| crystal | space group | system | method | adsorption energy of H by a learned potential, on a structure that it relaxed and DFT didn't [eV] | adsorption energy of S by a learned potential, on a structure that it relaxed and DFT didn't [eV] | adsorption energy of H less that of S by a learned potential, on a structure that it relaxed and DFT didn't [eV] |
|---|---|---|---|---|---|---|
| ZrTaCN | P4/mmm | (001) surface, slab: large | learned potential, on a structure that it relaxed and DFT didn't | -0.10 | -1.35 | 1.25 |